formula & space group & system & functional & remark & result \\
\hline
C2 Fe1 Fr1 O6 & No. 148 & - & r2SCAN+U & - & nearest neighbours (C–O) 1.28 Å; nearest neighbours (Fe–O) 2.02 Å; nearest neighbours (Fr–O) 3.12 Å \\
Bi1 Ga1 O6 W1 & No. 163 & - & r2SCAN meta-GGA & - & electron density of states mass 1.5 m_e; effective density of conduction states at 300 K 4.5e+19 per cm³; distance to the next conduction band 0.62 eV; hole mass 0.59 m_e; hole density of states mass 0.57 m_e; effective density of valence states at 300 K 1.1e+19 per cm³ \\
Nb2Ta3Mo4 & P-3m1 & on the lattice of Nb2W3Mo4 & AM05 & - & calculated band gap 0.00 eV \\
C4 Nb2 Si1 Ti1 & No. 156 & +4.5% [1-100]/[0001] shear strain & DFT (PBEsol) & - & density of states within about 0.2 eV of the Fermi level 0.401 states/eV per atom; energy relative to the unstrained cell 4.895 meV/atom; shear stress 2.915 GPa \\
TiAl5 & P6322 & - & r2SCAN meta-GGA & - & unscreened plasma energy of free electrons 4.10 eV; least unscreened plasma energy over polarisations 3.84 eV; lowest plasmon 16.34 eV; plasmonic quality −ε1/ε2 at 633 nm 0.16; sunlight absorbed by an opaque piece 34 %; daylight through a 10 nm film 16 % \\
Sr2PO3N & Pnma & F on O's site, site 4c at 0.5 0.25 0.57 & r2SCAN with HSE06 band edges & - & emission width at 300 K (hole capture at charge -1) 0.80 eV \\
ZnTeO4 & F-43m & - & r2SCAN meta-GGA & - & bulk modulus 65 GPa \\
C13H10CdFNO5 & No. 2 & - & r2SCAN+rVV10 & - & shear modulus 6.7 GPa; Young's modulus 17.7 GPa; Poisson ratio 0.31; density 2.06 g/cm³; hydrostatic bulk modulus 13.2 GPa; universal anisotropy index 3.5 \\
Cu3 O4 Ta1 & No. 148 & - & r2SCAN meta-GGA & - & calculated least direct gap 0.46 eV \\
VOF2 & P1 & - & r2SCAN+U & - & mean Bader charge (V) 2.29 e; mean Bader charge (O) -0.87 e; mean Bader charge (F) -0.71 e \\
Al1 Cl6 Os1 & No. 166 & - & AM05 & not the ground state; doubtful: it includes the strain energy of another functional's geometry & energy of formation -0.82 eV per atom \\
monolayer α-In2Se3 (tetrahedral In down) supported on VTe2 & - & - & r2SCAN+rVV10 & - & unrelaxed work of separation 0.239 J/m²; spacing 3.631 Å; work function of the contact 4.827 eV; change of vacuum level on adding the sheet 1.367 eV \\